Computed values

According to r2SCAN+rVV10 shifted to the HSE06 gap, the Rb-Na-Ag-Bi compound Rb3NaAg2Bi2 (Pm, #6) has a refractive index at long wavelengths of 2.93, an electronic permittivity of 8.59, a refractive index at 589 nm of 4.23, a birefringence at long wavelengths of 0.560, a birefringence at 589 nm of 1.440 and an onset of direct absorption at 1 per μm of 1.57 eV.
According to r²SCAN, Li4CuGa3 (R3m) has a volume of 13.9 Å³ per atom.
According to SevenNet-l3i5 (machine-learned potential), Zr substituting for Ta in TaMo6 (R-3) (1 in 5) has a substitution energy of 0.50 eV.
At the r2SCAN+U level, Na2NiCO7P (P1, #1) shows a plasma frequency of 0.78 eV, a rms Fermi velocity of 1.23 ×10⁵ m/s, a resistivity times mean free path of 116 ×10⁻¹⁶ Ω m², a lowest plasma frequency of 0.09 eV, a highest plasma frequency of 1.32 eV and a resistivity times mean free path along best axis of 42.9 ×10⁻¹⁶ Ω m².